- K2EuF6 (Immm, no. 71): DFT-r2SCAN (remark: may be too low, without LO-TO splitting) highest phonon frequency ω_max 409 cm^-1
- SiPN3 (Cc, no. 9): DFT-r2SCAN highest phonon frequency ω_max 1487 cm^-1, highest zone-center longitudinal optical phonon frequency 1487 cm^-1, mean vibrational frequency 632 cm^-1, Debye temperature ΘD based on the mean phonon frequency ⟨ω⟩ 1213 K, width of the largest phonon bandgap 208 cm^-1, zero-point vibrational energy (ZPVE) 117.6 meV per atom